Computed values

1. BaB2SnO6 (space group R-3), V substituting for Sn, 1 in 4: r²SCAN lattice parameter a 5.042 Å, unit-cell edge length c 17.29 Å, mean dopant–neighbour distance over the 6 closest atoms 1.942 Å, relative change in mean atomic volume -1.889 %